{"compound": "Co3GaAl2In", "space_group": "C2/m", "method": "PBEsol", "cell volume V [Å³]": 192.9, "number of atoms in the cell": 14}
{"compound": "AlMn₂Sb", "space_group": "P2₁, #4", "method": "PET-OMat-S (machine-learned potential)", "cell volume V (8 atoms) [Å³]": 124.8, "volume per atom [Å³]": 15.60}
{"compound": "Cs2KGeBr5", "space_group": "Cmc21", "method": "r²SCAN+rVV10", "cell volume V [Å³]": 1322, "number of atoms in the cell": 36, "volume per atom [Å³]": 36.71}
{"compound": "FeCr₃W₂", "space_group": "Amm2, #38", "method": "r²SCAN+rVV10", "cell volume V (12 atoms) [Å³]": 154.9}